DFT results

monoclinic Zn₂BO₄H (P2₁) was studied in DFT-r2SCAN, where its shear modulus of elasticity equals 22 GPa and its elastic modulus equals 54 GPa.
tetragonal Co₄BaGe₆ (I4̄2m) was studied in DFT-r2SCAN, where its shear modulus of elasticity equals 53.3 GPa, its elastic modulus equals 139 GPa, its Poisson's ratio σ equals 0.31, its theoretical density equals 7.60 g/cm3, its bulk modulus equals 119 GPa and its A_U equals 4.3.
triclinic MoS₂O₈ (P1̄) was studied in r2SCAN+U+rVV10, where its shear modulus of elasticity equals 15.6 GPa, its elastic modulus equals 38.8 GPa, its Poisson's ratio σ equals 0.24, its theoretical density equals 3.37 g/cm3, its bulk modulus equals 17.6 GPa and its A_U equals 5.5.
In the lab, BeRh (Pm-3m) shows a density of 9.036 g/cm³ (X-ray density). Within DFT-r2SCAN, CsCl-type BeRh is found to have a shear modulus of elasticity of 113 GPa, an elastic modulus of 290 GPa, a Poisson's ratio σ of 0.29, a theoretical density of 8.80 g/cm3, a bulk modulus of 226 GPa and an A_U of 0.11.
Within DFT-r2SCAN, orthorhombic Cu₃RhY₄ (Pmm2) is found to have a shear modulus of elasticity of 24.0 GPa, an elastic modulus of 65.2 GPa, a Poisson's ratio σ of 0.36, a theoretical density of 6.28 g/cm3, a bulk modulus of 76.9 GPa and an A_U of 0.40.
Within r2SCAN+U, CeMn(AsO4)2 (I-4m2) is found to have a shear modulus of elasticity of 46.4 GPa, an elastic modulus of 124 GPa, a Poisson's ratio σ of 0.34, a theoretical density of 5.06 g/cm3, a bulk modulus of 124 GPa and an A_U of 1.5.
Within DFT-r2SCAN, YScZr2N4 (Imma) is found to have a shear modulus of elasticity of 163 GPa, an elastic modulus of 394 GPa, a Poisson's ratio σ of 0.21, a theoretical density of 6.20 g/cm3, a bulk modulus of 225 GPa and an A_U of 0.03.
Within DFT-r2SCAN, orthorhombic GaAgSc₃ (Cmcm) is found to have a shear modulus of elasticity of 39.8 GPa, an elastic modulus of 102 GPa, a Poisson's ratio σ of 0.28, a theoretical density of 5.04 g/cm3, a bulk modulus of 77.7 GPa and an A_U of 0.90.
monoclinic GaAgSeS (Cc) was studied in DFT-r2SCAN, where its shear modulus of elasticity equals 19 GPa and its elastic modulus equals 51 GPa.
Within DFT-r2SCAN, Sr2NbN3 (C2/c) is found to have a shear modulus of elasticity of 40.7 GPa, an elastic modulus of 104 GPa, a Poisson's ratio σ of 0.28, a theoretical density of 4.85 g/cm3, a bulk modulus of 76.9 GPa and an A_U of 0.35.
hexagonal Zr₅Si₃P (P6₃/mcm) was studied in DFT-r2SCAN, where its shear modulus of elasticity equals 93.8 GPa, its elastic modulus equals 229 GPa, its Poisson's ratio σ equals 0.22, its theoretical density equals 5.76 g/cm3, its bulk modulus equals 136 GPa and its A_U equals 0.16.
Within r2SCAN+rVV10, Tl3Sr2PaS6 (C2/m) is found to have a shear modulus of elasticity of 21.8 GPa, an elastic modulus of 55.7 GPa, a Poisson's ratio σ of 0.28, a theoretical density of 5.98 g/cm3, a bulk modulus of 41.4 GPa and an A_U of 0.69.
Within r2SCAN+rVV10, monoclinic C₃HClS₃ (P2₁/c) is found to have a shear modulus of elasticity of 5.3 GPa, an elastic modulus of 13.8 GPa, a Poisson's ratio σ of 0.31, a theoretical density of 1.99 g/cm3, a bulk modulus of 11.8 GPa and an A_U of 1.3.
trigonal ordered Ga₀.₈₇₅Al₀.₁₂₅N (P3m1) was studied in r2SCAN+rVV10, where its shear modulus of elasticity equals 116 GPa and its elastic modulus equals 291 GPa.
Within DFT-r2SCAN, monoclinic Al₂GaBa₂ (C2/m) is found to have a shear modulus of elasticity of 21.1 GPa, an elastic modulus of 51.5 GPa, a Poisson's ratio σ of 0.22, a theoretical density of 4.05 g/cm3, a bulk modulus of 30.3 GPa and an A_U of 0.31.
Within r2SCAN+D4, tetragonal YSbSe (P4/nmm) is found to have a shear modulus of elasticity of 43 GPa and an elastic modulus of 108 GPa.